First-principles data

formula & space group & method & result \\
\hline
Cu2CdSiSe4 & I-4 & PET-MAD-S 1.6 (machine-learned potential) & volume of the conventional unit cell 360.4 Å³; number of formula units Z 2 \\
SnGeSb2Te5 & #8 & DFT-r2SCAN & unit-cell volume (Z = 2) 594.8 Å³ \\